Computed values

We ran r²SCAN on CrNiRuAl (F-43m, No. 216) (remark: metallic, and in good metals electrons carry most of the heat) and found that its bulk/shear modulus ratio is 2.07, its speed of sound (longitudinal) is 6.57 km/s, its shear sound velocity is 3.56 km/s, its mean sound velocity vm is 3.97 km/s, its Debye temperature θD is 508 K and its minimum lattice contribution to the thermal conductivity is 1.4 W/mK.
We ran derived from AMSET without the carriers' screening of phonons (r2SCAN's bands fitted to HSE06's, with spin-orbit coupling), and from the phonons' Boltzmann equation (r2SCAN+U) on NaGaW2O8 (C2/c, No. 15) (temperature: 300) and found that its figure of merit zT at 900 K and optimal electron doping, with κl scaled from its 300 K value is 0.085.
When SrZnF4 (I41/a) is calculated with GGA-PBEsol, the wavenumber of the lowest-lying optical phonon at the Brillouin zone centre (negative if imaginary) is 65.87 cm^-1, the relative permittivity εr (electronic contribution, averaged over directions) is 2.354, the n_avg (long-wavelength limit, mean over directions) is 1.534 and the signed birefringence (nε − nω) is -0.006. Experiment gives it a refractive index of 1.455 (at 589 nm, mean index of uniaxial crystal).
When Sr3Cu2FeO9 (P-3m1, No. 164) is calculated with r²SCAN, the enthalpy of formation is -1.80 eV/atom.
When Na2SrPaS4 (I-4m2) is calculated with r2SCAN+rVV10 shifted to the HSE06 gap, the no(589 nm) is 2.22 and the refractive index n in the crystallographic c direction at λ = 589 nm is 2.29.
We ran r2SCAN + SOC on conduction-band electrons in BaMg2Hf2O7 (I4/mmm, No. 139) and found that its Seebeck coefficient α for a doping density of 1e+18/cm³ at 600 K is -620 μV/K, its Seebeck coefficient α for a doping density of 1e+19/cm³ at 600 K is -422 μV/K, its Seebeck coefficient α for a doping density of 1e+20/cm³ at 600 K is -230 μV/K and its Seebeck coefficient α for a doping density of 1e+21/cm³ at 600 K is -87 μV/K.
We ran r²SCAN on ZrNbTc2 (P4/mmm, No. 123) and found that its bulk resistivity times mean free path along the axis where the product is largest is 8.86 ×10⁻¹⁶ Ω m².
We ran r²SCAN on Rb2LiMnH6 (P-3m1, No. 164) and found that its energy offset ΔE to the next same-spin valence band is 2.66 eV and its ΔE to VB top of opposite spin is 1.35 eV.
When NbAl3 on Si(111) is calculated with r²SCAN, the interfacial energy per unit area (γ_int) is 1.29 J/m².
We ran r²SCAN on Ti3TaFe2NiIrAs4 (P222_1, No. 17) and found that its density is 8.88 g/cm^3, its energy relative to competing phases is 36 meV/atom and its crystal binding energy relative to isolated atoms is 5.23 eV/atom.
When conduction-band electrons in Pb2ZrTiO6 (R3m, No. 160) is calculated with r2SCAN + SOC, the Seebeck coefficient α for a doping density of 1e+18/cm³ at 900 K is -816 μV/K, the Seebeck coefficient α for a doping density of 1e+19/cm³ at 900 K is -618 μV/K, the Seebeck coefficient α for a doping density of 1e+20/cm³ at 900 K is -420 μV/K and the Seebeck coefficient α for a doping density of 1e+21/cm³ at 900 K is -227 μV/K.
We ran r2SCAN+U+rVV10 on CH10Cl3MnNO2 (P21/c) and found that its average net Bader charge per N atom is -1.13 e, its average net Bader charge per H atom is 0.41 e, its average net Bader charge per Mn atom is 1.51 e, its average net Bader charge per C atom is 0.28 e, its average net Bader charge per O atom is -1.26 e and its average net Bader charge per Cl atom is -0.76 e.